DFT results

* ordered Hg0.25Zn0.75Te (space group P-43m, cubic): r2SCAN with spin-orbit coupling valley splitting at the valence band maximum (r2SCAN) 0.000 meV